r2SCAN with its own U and V run on CdCl2-type cobaltous chloride (R-3m), at the r2SCAN+U+rVV10 geometry finished: spin moment per Co atom = 2.74 Bohr magnetons; vs lab value: ordered moment 3.1 μB (rhombohedral, for Co, neutron diffraction)